SrMn(CO3)2 (R-3, rhombohedral) was studied in r2SCAN+U, where its formation energy per atom equals -2.18 eV per atom.
Substitutional Y on the Ca site in CaSe2O5 (calcium pyroselenite) (Pbca, orthorhombic) was studied in r2SCAN with HSE06 band edges, where its 300 K emission peak width (FWHM) for capture of a VBM hole by the 0 charge state equals 0.73 eV.